r2SCAN meta-GGA run on Pd7AgAs2 (I4/mmm) finished: mean interband ε″ (800–2500 nm) = 39
r2SCAN meta-GGA run on Au4PdSr (F-43m, no. 216) finished: mean interband ε″ (800–2500 nm) = 37